DFT results

PBEsol+D3(BJ) gives hexagonal As₂O₅ (P6₃/mmc, hexagonal) a conduction-band effective mass of 0.57 m_e.